First-principles data

* SrCuO6I(11-20) slab (space group P312), 7.7 Å film: PBEsol+DMFT maximum long-time d-shell magnetic moment in the paramagnetic phase 0.944 μ_B, max. d-shell μ_inst 0.980 μ_B
* V3As2 (space group P4/m), -4.5% biaxial strain in the (110) plane: PBEsol+DMFT maximum long-time d-shell magnetic moment in the paramagnetic phase 1.096 μ_B, max. d-shell μ_inst 2.150 μ_B, effective mass enhancement 1.579
* Lu2RuP (space group Amm2): PBEsol+DMFT maximum long-time d-shell magnetic moment in the paramagnetic phase 0.070 μ_B, max. d-shell μ_inst 1.454 μ_B, effective mass enhancement 1.064
* Ti4P3 (space group I-43d), neutral P-on-Ti antisite, 28-atom cell: PBEsol+DMFT maximum long-time d-shell magnetic moment in the paramagnetic phase 0.117 μ_B, max. d-shell μ_inst 1.632 μ_B
* Fe3Cu4 (space group R3): PBEsol+DMFT maximum long-time d-shell magnetic moment in the paramagnetic phase 1.926 μ_B, max. d-shell μ_inst 2.410 μ_B, effective mass enhancement 4.587
* Pt7Ni2 (space group P-31m): PBEsol+DMFT maximum long-time d-shell magnetic moment in the paramagnetic phase 0.550 μ_B, max. d-shell μ_inst 1.066 μ_B, effective mass enhancement 1.537
* TiVMo2O6 (space group R3), -2% uniaxial strain along [0001]: PBEsol+DMFT maximum long-time d-shell magnetic moment in the paramagnetic phase 1.546 μ_B, max. d-shell μ_inst 2.132 μ_B
* VW3N4 (space group Amm2), on the lattice of TaW3N4: PBEsol+DMFT maximum long-time d-shell magnetic moment in the paramagnetic phase 0.285 μ_B, max. d-shell μ_inst 1.785 μ_B, effective mass enhancement 1.154
* rutile vanadium dioxide (space group P42/mnm), Si_O, 25% Si: PBEsol+DMFT maximum long-time d-shell magnetic moment in the paramagnetic phase 1.217 μ_B, max. d-shell μ_inst 1.981 μ_B
* MnFe3Si4 (space group R3), +1.6% biaxial strain in the (0001) plane, other dimensions held: PBEsol+DMFT maximum long-time d-shell magnetic moment in the paramagnetic phase 0.628 μ_B, max. d-shell μ_inst 1.927 μ_B, effective mass enhancement 1.567
* dititanium carbide (space group P-3m1): PBEsol+DMFT maximum long-time d-shell magnetic moment in the paramagnetic phase 0.103 μ_B, max. d-shell μ_inst 1.560 μ_B, effective mass enhancement 1.133
* CaV3O8 (space group C2/m): PBEsol+DMFT maximum long-time d-shell magnetic moment in the paramagnetic phase 0.948 μ_B, max. d-shell μ_inst 1.531 μ_B
* Ni3Sn-type Ni3In(10-10) slab, 9.1 Å film: PBEsol+DMFT maximum long-time d-shell magnetic moment in the paramagnetic phase 0.385 μ_B, max. d-shell μ_inst 1.025 μ_B, effective mass enhancement 2.046
* Pb2FeNbO6 (space group Amm2), V_Pb (q = 0), 30-atom cell: PBEsol+DMFT (remark: not the ground state) maximum long-time d-shell magnetic moment in the paramagnetic phase 4.339 μ_B, max. d-shell μ_inst 4.417 μ_B
* Ir4Cu3O12 (space group Im-3): PBEsol+DMFT maximum long-time d-shell magnetic moment in the paramagnetic phase 0.036 μ_B, max. d-shell μ_inst 0.331 μ_B
* NiCo2Pd (space group P3m1): PBEsol+DMFT maximum long-time d-shell magnetic moment in the paramagnetic phase 1.092 μ_B, max. d-shell μ_inst 1.726 μ_B, effective mass enhancement 2.458
* ordered W0.5Mo0.5, slab model of the (111) surface, about 7 Å thick: PBEsol+DMFT maximum long-time d-shell magnetic moment in the paramagnetic phase 0.096 μ_B, max. d-shell μ_inst 1.756 μ_B, effective mass enhancement 1.054
* La5CoAu2 (space group Pbam): PBEsol+DMFT maximum long-time d-shell magnetic moment in the paramagnetic phase 0.070 μ_B, max. d-shell μ_inst 1.413 μ_B, effective mass enhancement 1.021
* TaZrMo4 (space group F-43m): PBEsol+DMFT maximum long-time d-shell magnetic moment in the paramagnetic phase 0.055 μ_B, max. d-shell μ_inst 1.763 μ_B, effective mass enhancement 1.075
* Ca2Cr2N3 (space group C2/m): PBEsol+DMFT maximum long-time d-shell magnetic moment in the paramagnetic phase 0.436 μ_B, max. d-shell μ_inst 1.992 μ_B, effective mass enhancement 1.405
* V3WB8 (space group P6/mmm): PBEsol+DMFT maximum long-time d-shell magnetic moment in the paramagnetic phase 0.176 μ_B, max. d-shell μ_inst 1.783 μ_B, effective mass enhancement 1.192
* Fe2Pt7 (space group P-31m), +0.5% uniaxial strain along [0001]: PBEsol+DMFT maximum long-time d-shell magnetic moment in the paramagnetic phase 2.823 μ_B, max. d-shell μ_inst 2.977 μ_B
* ScCu2O4 (space group I41/a), neutral Sc vacancy, 28-atom cell: PBEsol+DMFT maximum long-time d-shell magnetic moment in the paramagnetic phase 0.125 μ_B, max. d-shell μ_inst 0.838 μ_B
* Cu3NbS2Te2 (space group Cmm2): PBEsol+DMFT maximum long-time d-shell magnetic moment in the paramagnetic phase 0.000 μ_B, max. d-shell μ_inst 1.702 μ_B